Calculated properties

MEAM (force field) gives tetragonal CuPt in P4/mmm a unit cell volume of 27.01 Å³ and a number of formula units Z of 1.
r2SCANh predicts that orthorhombic CaPbZr2O6 in Pmc21 has a unit cell volume (Z = 2) of 270.8 Å³.
r²SCAN predicts that monoclinic Sc4Rh2In5 in P2/m has a unit cell volume (11 atoms) of 232.1 Å³.
r²SCAN predicts that orthorhombic GaTaO4 in Pnc2 has a unit cell volume (Z = 2) of 127.6 Å³.